| formula | space group | functional | result |
|---|---|---|---|
| monoclinic Fe$_{2}$AsI$_{8}$ | No. 8 | r²SCAN+U+rVV10 | volume of the conventional unit cell 843.0 Å³; number of atoms in the cell 22 |
| tetragonal SrRuPF | No. 129 | r2SCAN | cell volume (Z = 2) 139.8 Å³ |
| monoclinic Na$_{3}$CuHg$_{2}$Ge$_{2}$S$_{8}$ | No. 5 | HSE06 | cell volume (32 atoms) 760.1 Å³ |
| monoclinic KTlHfCl$_{6}$ | No. 7 | HSEsol | unit cell volume (Z = 2) 527.8 Å³; volume per atom 29.32 Å³ |
| monoclinic Zn$_{2}$Si$_{2}$P$_{3}$Bi | No. 5 | PBEsol | cell volume V 336.1 Å³; number of formula units Z 2 |
| PtNiCu3Al5 | P4mm | r²SCAN+rVV10 | conventional cell volume (10 atoms) 128.7 Å³ |
| rhombohedral WMoS$_{3}$Se | No. 160 | rev-vdW-DF2 | unit cell volume (hexagonal axes) 333.3 Å³; number of atoms in the cell 18 |
| tetragonal RuNi$_{2}$Ge$_{3}$ | No. 123 | MACE-MPA-0 (machine-learned potential) | cell volume (6 atoms) 79.58 Å³ |